Computed values

TeSe2 (C2/m, no. 12) | r²SCAN+rVV10 | mean Bader charge (Te): 0.43 e | mean Bader charge (Se): -0.21 e